{"compound": "calcium nitride", "space_group": "R-3c", "system": "Y substitutional on Ca (Y_Ca), at the chemical potential limit most favorable to the defect", "method": "r2SCAN with HSE06 band edges", "remark": "further charges may be stable", "formation energy with Fermi level in mid gap [eV]": -0.07}
{"compound": "Al2TeSe2", "space_group": "I4_1md", "system": "Cr substitutional on Al (Cr_Al), at the chemical potential limit most favorable to the defect", "method": "r2SCAN+rVV10 with HSE06 band edges", "formation energy with Fermi level in mid gap [eV]": 1.13}
{"compound": "perovskite GaYO3", "space_group": "Pnma", "system": "Zr substitutional on Y (Zr_Y), at the chemical potential limit most favorable to the defect", "method": "r2SCAN with HSE06 band edges", "remark": "further charges may be stable", "formation energy with Fermi level in mid gap [eV]": 0.14}
{"compound": "ilmenite-type magnesium metasilicate", "system": "Si-on-Mg antisite defect (Si_Mg), at the chemical potential limit most favorable to the defect", "method": "r2SCAN with HSE06 band edges", "formation energy with Fermi level in mid gap [eV]": 2.03}
{"compound": "21R-SiC", "space_group": "R3m", "system": "As on Si's site, site 3a at 0 0 0.62, in the growth that favours it most", "method": "r2SCAN with HSE06 band edges", "formation energy with Fermi level in mid gap [eV]": 1.49}
{"compound": "Hf3N4", "space_group": "C2/m", "system": "interstitial H, in the growth that favours it most", "method": "r2SCAN with HSE06 band edges", "formation energy with Fermi level in mid gap [eV]": 0.16}